Compound	Symmetry	System	Theory	κ_lat without phonon-isotope scattering [W m⁻¹ K⁻¹]	Isochoric heat capacity Cv [MJ/(m³ K)]	Heat-capacity-weighted mean anharmonic linewidth relative to frequency (%)	Cubic-to-harmonic force ratio in percent at classical thermal displacements
Zn4B6O12Se	I-43m	at 600 K	DFT-r2SCAN	9.2	3.52	2.2	17